Computed values

formula  space group  theory  result
Ti2CrIr2AuAl2  P-4m2  r²SCAN with spin–orbit coupling  spin magnetisation 0.11 T
Ca2TiO(PO4)2  Cc  r²SCAN  P–O nearest-neighbor distance 1.51 Å; Ti–O nearest-neighbor distance 1.75 Å; Ca–O nearest-neighbor distance 2.39 Å